Calculated properties

We ran DFT (PBEsol) on LuHfGe4 [Pm] (remark: doubtful: it relaxed to a cell whose proportions differ from the given one's by over 8%) and found that its lowest optical phonon at the zone centre (negative if imaginary) is 88.89 cm⁻¹.
We ran r²SCAN+rVV10 on Rb2MnS3 [Cmce] and found that its hole mass (along a) is 1.3 m_e, its hole mass (along c) is 3.0 m_e and its hole mass (along b) is 6.1 m_e.
We ran r2SCAN meta-GGA on YZnAl3 [I4mm] and found that its colour CIELAB (L*) is 81, its colour CIELAB (a*) is 0.00, its colour CIELAB (b*) is 0.00 and its colour CIELAB (C*) is 1.
When Ca2B2O5 (calcium pyroborate) [P21/c] is calculated with r2SCAN meta-GGA, the rms displacement at 298 K (Ca, a) is 0.083 Å, the rms displacement at 298 K (Ca, b) is 0.085 Å, the rms displacement at 298 K (Ca, c) is 0.082 Å, the rms displacement at 298 K (B, a) is 0.088 Å, the rms displacement at 298 K (B, b) is 0.077 Å and the rms displacement at 298 K (B, c) is 0.078 Å.
We ran r²SCAN with the coupling to phonons on Sc3IrB7 [Cmcm] and found that its Sommerfeld coefficient γ in r2SCAN is 7.17 mJ/(mol K²).
We ran r2SCAN meta-GGA on BiPtScO6 [P42nm] and found that its energy above hull is 65 meV/atom, its cohesive energy is 4.86 eV/atom, its density is 8.21 g/cm³ and its formation energy with spin-orbit coupling is -1.595 eV/atom.
When Sr4CuAu3 [Pmm2] is calculated with r2SCAN meta-GGA, the unscreened plasma energy of free electrons is 4.02 eV, the least unscreened plasma energy over polarisations is 3.09 eV, the lowest plasmon is 7.38 eV, the plasmonic quality −ε1/ε2 at 633 nm is 0.54, the sunlight absorbed by an opaque piece is 41 % and the daylight through a 10 nm film is 48 %.
When Ru2PtAl3 [P4/mmm] is calculated with WC, the formation energy is -0.80 eV/atom.
We ran r²SCAN+rVV10 on F-43m SiC(100) on top of P-421m AgYTe2(001) and found that its shortest distance across is 2.15 Å.
When amorphous (ZnO)0.404(GeO2)0.319(WO3)0.213(Ga2O3)0.064 is calculated with r²SCAN+rVV10 (remark: a learned potential made the glass; this method failed its lab check; its conductivities tend to be low), the Allen-Feldman thermal conductivity (600 K) is 0.683 W/(m K).
We ran r²SCAN+rVV10 on C6H8F5NS [P-1] and found that its formation energy is -0.65 eV/atom.
When SrSn(AsO4)2 [C2/m] is calculated with r2SCAN meta-GGA, the bulk modulus is 62 GPa.